Simulation summary

We ran HSE06 + spin-orbit coupling on holes in tetragonal Cd2TeS [I-42d] and found that its maximum S²σ/τ at 300 K for abs(S) ≥ 100 μV/K is 5.6 ×10¹⁰ W/(m K² s).

When C6H15ClN2S [P-1] is calculated with HSE06, the calculated band-gap energy is 4.46 eV.